Calculated properties

Task: estimate the r²SCAN+rVV10 with HSE06 band edges result for the BN(0001) [P6₃/mmc]/GaP(111)A [F4̄3m] heterointerface, fit 3.
Answer: valence band step from the substrate to the film -2.42 eV and conduction band step from the substrate to the film 0.881 eV